Computed values

Q: What does DFT (r2SCAN) give for BAs [No. 186]?
A: The crystal density is 5.21 g/cc, the decomposition energy (negative if stable) is 22 meV/atom and the E_coh is 4.63 eV atom⁻¹.
When BAs (F-43m) is measured, the density is 5.22 g/cm³.

Q: What does r²SCAN+U+rVV10 give for LuWO₄ [No. 13]?
A: The crystal density is 10.04 g/cc and the decomposition energy (negative if stable) is 8 meV/atom.